## ZnIn2S4 [R3m]
r²SCAN+rVV10 results
formation energy: -0.76 eV atom⁻¹

## Be2Zn3Se5 [R3m]
MACE-MPA-0 (machine-learned potential) results
formation energy: -0.71 eV atom⁻¹